First-principles data

compound, symmetry, theory, harmonic mean of the directional hole effective masses [mₑ]
Zr3Sr2O8, C2/m, DFT (LDA), 2.132